orthorhombic Sc<sub>2</sub>Co<sub>3</sub>Ge<sub>5</sub> (space group Cmc2<sub>1</sub>, orthorhombic) was studied in DFT-r2SCAN, where its 4p orbital population per Ge atom (occupied states) equals 2.9 and its normalized first moment of the occupied Ge 4p projected density of states about E<sub>F</sub> equals -3.64 eV.
Within r2SCAN+U, Gd3FeO6 (space group Cmc21) is found to have a 2p orbital population per O atom (occupied states) of 4.9 and a DOS-weighted average of E − E<sub>VBM</sub> over occupied O 2p states of -1.89 eV.
hexagonal Ti<sub>6</sub>AuSb<sub>2</sub> (space group P-62m, hexagonal) was studied in DFT-r2SCAN, where its 3d orbital population per Ti atom (occupied states) equals 3.0, its normalized first moment of the occupied Ti 3d projected density of states about E<sub>F</sub> equals -1.39 eV, its 5d orbital population per Au atom (occupied states) equals 9.3, its normalized first moment of the occupied Au 5d projected density of states about E<sub>F</sub> equals -5.98 eV, its 5s orbital population per Sb atom (occupied states) equals 1.5 and its normalized first moment of the occupied Sb 5s projected density of states about E<sub>F</sub> equals -10.46 eV.
Within DFT-r2SCAN, Sr2Eu(PO4)2 (space group R-3m) is found to have a 2p orbital population per O atom (occupied states) of 4.9 and a DOS-weighted average of E − E<sub>VBM</sub> over occupied O 2p states of -7.24 eV.